monoclinic In5BP6 in C2/m, monoclinic, at 10 GPa by DFT (PBEsol) -> longest distance from In to its first shell of neighbours 2.708 Å, change in volume -10.38 %